We ran phonons alone in r2SCAN, at 300 K on YbGa (Cmcm) and found that its electronic mean free path ℓ at T = 300 K calculated with r²SCAN is 4.6 nm.
We ran phonons alone in r2SCAN, at 300 K on orthorhombic LiCa$_2$Ag$_2$ (Immm) and found that its electronic mean free path ℓ at T = 300 K calculated with r²SCAN is 12.8 nm.
When ScNbC2 (R-3m) is calculated with phonons alone in r2SCAN, at 300 K, the electronic mean free path ℓ at T = 300 K calculated with r²SCAN is 12.0 nm.
When orthorhombic ScTi$_2$N$_2$ (Immm) is calculated with phonons alone in r2SCAN, at 300 K, the electronic mean free path ℓ at T = 300 K calculated with r²SCAN is 5.6 nm.
We ran phonons alone in r2SCAN, at 300 K on tetragonal Ta$_4$N$_5$ (I4/m) and found that its electronic mean free path ℓ at T = 300 K calculated with r²SCAN is 3.1 nm.
When orthorhombic YSiH (Cmcm) is calculated with phonons alone in r2SCAN, at 300 K, the electronic mean free path ℓ at T = 300 K calculated with r²SCAN is 18.2 nm.
We ran phonons alone in r2SCAN, at 300 K on hexagonal InTaS$_2$ (P$\bar{6}$m2) and found that its electronic mean free path ℓ at T = 300 K calculated with r²SCAN is 6.1 nm.
We ran phonons alone in r2SCAN, at 300 K on orthorhombic Pd$_5$Hg$_3$ (Cmmm) and found that its electronic mean free path ℓ at T = 300 K calculated with r²SCAN is 32.2 nm.